Sr3EuRhO6 (space group R-3c) / DFT-r2SCAN / constant-volume specific heat (Cv, 298 K) 0.376 J/(g K)
K3Cu3P2 (space group R-3m) / DFT-r2SCAN / constant-volume specific heat (Cv, 298 K) 0.508 J/(g K)
Ba2CuO2Cl (space group R-3m) / DFT-r2SCAN / constant-volume specific heat (Cv, 298 K) 0.330 J/(g K)
β-gallium oxyhydroxide / DFT-r2SCAN / constant-volume specific heat (Cv, 298 K) 0.563 J/(g K)